CoNi2Zn (Fm-3m); r²SCAN (remark: the magnetic order is undecided); net moment per formula unit 2.59 μB
Ba2FeAg (R3m); GGA-PBEsol; net moment per formula unit 0.00 μB
La₃Sb₂N (Pnma, No. 62); r²SCAN+rVV10; net moment per formula unit 0.00 μB
Cd2SeS (P-4m2); r²SCAN; net moment per formula unit 0.00 μB
MnCo₂Bi (Immm, No. 71); HSE (remark: another spin order may be lower); net moment per formula unit 6.85 μB
Sr₂MnReO₆ (Fm3̄m, No. 225); BEEF-vdW (remark: doubtful); net moment per formula unit 2.87 μB
RbAuF₂ (R3̄m, No. 166); r²SCAN; net moment per formula unit 0.00 μB
SmIr₃B (Pm3̄m, No. 221); r²SCAN (remark: another spin order may be lower); net moment per formula unit 4.96 μB